DFT results

monoclinic C₁₄H₂₀N₂O₂ (P2₁/c) by r²SCAN+rVV10 shifted to the HSE06 gap -> refractive index along the b axis at 589 nm 1.70, index of refraction at 589 nm along a principal axis tilted 35° from a 1.71, 589 nm refractive index for polarization 33° off the c-axis 1.89
delafossite LuAgO2 (R-3m) by r²SCAN+rVV10 -> magnetization M 0.0 μB per atom
tetragonal Nb1 Ru2 Sn1 (I4/mmm) by DFT-r2SCAN -> maximum sphere-projected spin moment 0.55 μB
orthorhombic Eu2 Se3 Tl1 (Immm) by r²SCAN+rVV10 -> mean Bader basin volume V_Bader of Tl 28.3 Å3, mean Bader basin volume V_Bader of Eu 20.1 Å3, mean Bader basin volume V_Bader of Se 34.9 Å3
GdSnO (P4/nmm) by DFT-r2SCAN -> lowest optical phonon frequency at Γ (imaginary shown as negative) 44.80 cm⁻¹
hexagonal La₂O₃, Hf–Hf defect pair (HfLa–HfLa) by DFT-HSE06 -> transition level ε(0/2+) measured from the VBM 4.61 eV, transition level ε(0/2+) measured down from the CBM 0.70 eV
tetragonal O4 Pb1 Sr3 (I4mm) by DFT (LDA) (remark: doubtful: the cell and its end members may not have kept one structure) -> mixing energy relative to PbO and SrO in the P4/nmm structure -10.05 meV per atom
hexagonal Ge1 Ti1 Zr1 (P6̄2m) by DFT-PBEsol -> lowest optical phonon frequency at Γ (imaginary shown as negative) 137.5 cm⁻¹, e-ph resistivity at 300 K (I ∥ ab) 82.51 μΩ-cm, c-axis electron-phonon resistivity at 300 K 17.51 μΩ-cm, electron-phonon coupling constant λ 0.192, mean free path of electrons at 300 K 6.724 nm